Calculated properties

[PBEsol] caesium triiodide [Pnma]: unit cell volume (Z = 4) = 744.0 Å³
[PBEsol] RbCaLuF6 (rubidium calcium lutetium fluoride) [P-6]: unit cell volume (9 atoms) = 120.7 Å³
[PBEsol] intermetallic VSn4 [I-42m]: unit cell volume = 235.8 Å³, number of formula units Z = 2, volume per atom = 23.58 Å³
[r²SCAN] lanthanum diselenide [C2/m]: unit cell volume (Z = 4) = 357.4 Å³